Simulation summary

* CdBr2·2H2O (C2/m, no. 12): r2SCAN+rVV10 distance to the convex hull 21 meV atom⁻¹, E_coh 3.19 eV/atom, mass per unit volume 3.71 g/cm³